Computed values

Co4Ni [C2/m], (100) surface plane, 10.6 Å film
functional: PBEsol+DMFT
linear specific heat coefficient γ: 90.05 mJ/(mol K²)

RhGeO4 [Cmmm], -1% uniaxial strain along [010]
functional: PBEsol+DMFT
linear specific heat coefficient γ: 13.962 mJ/(mol K²)